Crystal	Space group	Theory	Result	measured
orthorhombic BaCa2(CO3)2F2	Cmcm	DFT (r2SCAN)	energy above hull 0.0 meV/atom; cohesive energy 5.96 eV/atom; density 3.63 g/cm³	density = 3.62 g/cm³ (podlesnoite)
trigonal Li3LaP2	P-3m1	DFT (r2SCAN)	energy above hull 0.0 meV/atom; cohesive energy 3.73 eV/atom; density 3.43 g/cm³	-
NaCeTeS	R3m	r²SCAN+rVV10	energy above hull 29 meV/atom; cohesive energy 4.56 eV/atom; density 4.67 g/cm³; formation energy with spin-orbit coupling -1.789 eV/atom	-
C9H11NO3S	P21/m	r²SCAN+rVV10	energy above hull 226 meV/atom; cohesive energy 4.72 eV/atom; density 1.45 g/cm³	-